First-principles data

Q: What does PBE give for Pb3BiV3O12 in Cc?
A: The unit cell volume is 1324 Å³ and the number of formula units Z is 4.